Simulation summary

Calculations on PtRh6W5 (Immm) with r2SCAN meta-GGA yield a states at the Fermi level of 0.54 per eV per atom.
Calculations on Rh2Sc2Zn (C2/c) with r2SCAN meta-GGA yield a states at the Fermi level of 0.54 per eV per atom.
With r2SCAN meta-GGA, we obtain for Ca5Pd4Zn (P4/mmm) a states at the Fermi level of 0.26 per eV per atom.
Calculations on CuHf4P (P4/mcc) with r2SCAN meta-GGA yield a states at the Fermi level of 0.79 per eV per atom.
Calculations on CaH9KRe (Pnma) with r2SCAN meta-GGA yield a states at the Fermi level of 0.12 per eV per atom.
Calculations on MgAg6Ga8 (R-3) with r2SCAN meta-GGA yield a states at the Fermi level of 0.29 per eV per atom.
With r2SCAN meta-GGA, we obtain for Y3Ni6Al2 (Im-3m) a states at the Fermi level of 0.55 per eV per atom.
With r2SCAN meta-GGA, we obtain for NbPd8Ta2 (C2/m) a states at the Fermi level of 0.58 per eV per atom.
Calculations on Ga3Hf2Zn3 (Pmmm) with r2SCAN meta-GGA yield a states at the Fermi level of 0.22 per eV per atom.
Calculations on Al4CuPt (P4/mmm) with r2SCAN meta-GGA yield a states at the Fermi level of 0.35 per eV per atom.
With r2SCAN meta-GGA, we obtain for CoPd2Sc3 (P4/mmm) a states at the Fermi level of 0.43 per eV per atom.
With r2SCAN meta-GGA, we obtain for AgNi2Y2 (P4/mbm) a states at the Fermi level of 0.69 per eV per atom.
With r2SCAN meta-GGA, we obtain for MoPt12Cu3 (P4/mmm) a states at the Fermi level of 0.83 per eV per atom.
With r2SCAN meta-GGA, we obtain for Ag2Au4Pd5 (P-1) a states at the Fermi level of 0.33 per eV per atom.
Calculations on NbPt5Zn4 (P4/mmm) with r2SCAN meta-GGA yield a states at the Fermi level of 0.30 per eV per atom.
With r2SCAN meta-GGA, we obtain for Ag6La5Sc (Immm) a states at the Fermi level of 0.83 per eV per atom.